Computed values

DFT-PBEsol predicts that Mg2LuAg in F-43m has a lowest optical phonon at the zone centre (negative if imaginary) of 97.32 cm⁻¹, an electron-phonon coupling constant λ of 0.299 and an electrons' mean free path at 300 K of 9.069 nm.
MACE-MPA-0 (machine-learned potential) gives trigonal CoAuCu intermetallic in P3m1, no. 156 (+3% biaxial strain in the (11-20) plane) a lowest optical phonon at the zone centre (negative if imaginary) of 56.00 cm⁻¹.
DFT-PBEsol gives trigonal BeZn5Se6 (beryllium zinc selenide) in P3m1, no. 156 a lowest optical phonon at the zone centre (negative if imaginary) of 33.64 cm⁻¹, a mean electronic relative permittivity of 7.016, a mean lattice thermal conductivity at 300 K of 13.78 W/(m K), a lattice thermal conductivity across the c axis at 300 K of 15.04 W/(m K), a mean lattice thermal conductivity at 300 K with a single isotope of each element of 14.44 W/(m K) and a long-wavelength refractive index (mean over directions) of 2.649.
DFT (LDA) predicts that tetragonal LiAgGa2S4 (lithium silver gallium sulfide) in I-42m, no. 121 (+2.4% biaxial strain in the (001) plane, other dimensions held) has a lowest optical phonon at the zone centre (negative if imaginary) of 64.91 cm⁻¹.
SevenNet-0 (machine-learned potential) predicts that tetragonal Sc4ZrN4 (scandium zirconium nitride) in I4/m, no. 87 has a lowest optical phonon at the zone centre (negative if imaginary) of 155.5 cm⁻¹.
MACE-MPA-0 (machine-learned potential) predicts that Y2Zn in I4/mcm has a lowest optical phonon at the zone centre (negative if imaginary) of 45.14 cm⁻¹.
PET-MAD-S 1.6 (machine-learned potential) gives cristobalite-type BAsO4 (+2.4% biaxial strain in the (110) plane, other dimensions held) a lowest optical phonon at the zone centre (negative if imaginary) of 197.9 cm⁻¹.
hybrid DFT (HSE06) predicts that tetragonal Ga2AlBAs4 in P-42m, no. 111 has a lowest optical phonon at the zone centre (negative if imaginary) of 87.51 cm⁻¹.
r²SCAN+D3(BJ) predicts that monoclinic AgNCO in P2_1/m, no. 11 (-3% uniaxial strain along [100]) has a lowest optical phonon at the zone centre (negative if imaginary) of 31.12 cm⁻¹.
DFT (r2SCAN) predicts that orthorhombic Ba2SnOS3 in Immm, no. 71 has a lowest optical phonon at the zone centre (negative if imaginary) of -41.39 cm⁻¹.
MACE-MPA-0 (machine-learned potential) gives Zr4AgGa in I422 (-0.8% uniaxial strain along [100]) a lowest optical phonon at the zone centre (negative if imaginary) of 52.93 cm⁻¹.
DFT-PBEsol gives orthorhombic Y2RhNiAl intermetallic in Imm2, no. 44 a lowest optical phonon at the zone centre (negative if imaginary) of 105.6 cm⁻¹.
GAM predicts that tetragonal ZrRh2Ni intermetallic in P4/mmm, no. 123 has a lowest optical phonon at the zone centre (negative if imaginary) of 160.9 cm⁻¹.
PET-MAD-S 1.6 (machine-learned potential) gives tetragonal LiZn2GaCd intermetallic in I-4m2, no. 119 a lowest optical phonon at the zone centre (negative if imaginary) of 70.58 cm⁻¹.
hybrid DFT (HSE06) predicts that hexagonal Mg3Sc3Pt2 intermetallic in P-62m, no. 189 has a lowest optical phonon at the zone centre (negative if imaginary) of 84.86 cm⁻¹.
DFT-PBEsol gives trigonal Cs3FBr2 in P-3m1, no. 164 a lowest optical phonon at the zone centre (negative if imaginary) of 36.15 cm⁻¹, a mean electronic relative permittivity of 2.672, a long-wavelength refractive index (mean over directions) of 1.635 and a birefringence (extraordinary less ordinary index) of 0.022.
DFT-PBEsol gives Ta5Zn in P-62m a lowest optical phonon at the zone centre (negative if imaginary) of -57.43 cm⁻¹.
DFT (r2SCAN) gives monoclinic Sr2P2O7 in C2/m, no. 12 a lowest optical phonon at the zone centre (negative if imaginary) of 51.62 cm⁻¹, a mean electronic relative permittivity of 2.567 and a long-wavelength refractive index (mean over directions) of 1.602.
DFT-PBEsol gives monoclinic Ag2TiCrS4 (silver titanium chromium sulfide) in P2/m, no. 10 (on the lattice of Na2TiCrS4) a lowest optical phonon at the zone centre (negative if imaginary) of -52.50 cm⁻¹.
DFT-PBEsol predicts that Sr4O3 in P-43m has a lowest optical phonon at the zone centre (negative if imaginary) of 104.9 cm⁻¹, a mean lattice thermal conductivity at 300 K of 9.495 W/(m K) and a mean lattice thermal conductivity at 300 K with a single isotope of each element of 9.555 W/(m K).
hybrid DFT (HSE06) gives tetragonal ZrNbSn intermetallic in I4/mmm, no. 139 (+3% biaxial strain in the (110) plane) a lowest optical phonon at the zone centre (negative if imaginary) of 86.00 cm⁻¹.
PET-OMat-S (machine-learned potential) gives trigonal Lu3AsS2 in P-3m1, no. 164 a lowest optical phonon at the zone centre (negative if imaginary) of 80.50 cm⁻¹.
DFT-PBEsol gives monoclinic TaW2VP4 (tantalum tungsten vanadium phosphide) in C2, no. 5 a lowest optical phonon at the zone centre (negative if imaginary) of 127.6 cm⁻¹, an electron-phonon coupling constant λ of 0.257 and an electrons' mean free path at 300 K of 8.662 nm.
DFT (r2SCAN) gives orthorhombic ZnV2O6 (zinc vanadium oxide) in Amm2, no. 38 a lowest optical phonon at the zone centre (negative if imaginary) of 46.93 cm⁻¹.